DFT results

[r2SCAN] m-hafnia, Lu-Si pair (Lu_Hf–Si_Hf) (remark: some electrons of Lu_Hf–Si_Hf(-2) may be the host's own): Eb for Lu_Hf^1- + Si_Hf^1- -> (Lu_Hf–Si_Hf)^2- (isolated defects minus complex) = 0.09 eV